CoW<sub>7</sub> (space group No. 65) was studied in PBEsol, where its density of states within about 0.2 eV of the Fermi level equals 0.733 states/eV per atom, its spin polarisation near the Fermi level equals -20.31 % and its largest spin moment on one atom equals 1.298 μB. Within PW91, diamond-cubic germanium (space group No. 227) ((001) plane strained biaxially by -1.5%) is found to have a density of states within about 0.2 eV of the Fermi level of 0.023 states/eV per atom, an energy relative to the unstrained cell of 4.112 meV/atom and a mean in-plane stress, positive in tension of -1.850 GPa. Within PBEsol, the C<sub>2</sub>SiTa(11-20) surface (space group No. 160) (film thickness 9.6 Å) is found to have a density of states within about 0.2 eV of the Fermi level of 0.267 states/eV per atom. Nb<sub>2</sub>Ta (space group No. 227) (lattice fixed to that of TaV<sub>2</sub>) was studied in AM05, where its density of states within about 0.2 eV of the Fermi level equals 0.530 states/eV per atom. AgAl<sub>2</sub>Cu (space group No. 225) was studied in PBE, where its density of states within about 0.2 eV of the Fermi level equals 0.404 states/eV per atom and its mean Fermi velocity equals 9.674 10⁵ m/s. Within vdW-DF-cx, MoNRu (space group No. 119) is found to have a density of states within about 0.2 eV of the Fermi level of 0.787 states/eV per atom. Within optB86b-vdW, CrB-type calcium monosilicide (+1.6% (001) biaxial strain, out-of-plane dimension fixed) is found to have a density of states within about 0.2 eV of the Fermi level of 0.454 states/eV per atom, a mean Fermi velocity of 3.691 10⁵ m/s, an energy relative to the unstrained cell of 4.659 meV/atom and a mean in-plane stress, positive in tension of 1.981 GPa. titanium hydride (space group No. 139) (lattice fixed to that of HfH<sub>2</sub>) was studied in PBEsol, where its density of states within about 0.2 eV of the Fermi level equals 0.337 states/eV per atom, its mean Fermi velocity equals 2.677 10⁵ m/s, its shear modulus (Hill average) equals 38.07 GPa, its Young's modulus (Hill average) equals 95.08 GPa, its elastic constant C11 equals 140.2 GPa and its elastic constant C12 equals 30.52 GPa.